DFT results

KS2Sb in C2/c | DFT (r2SCAN) | cell volume V (Z = 4) 477.6 Å³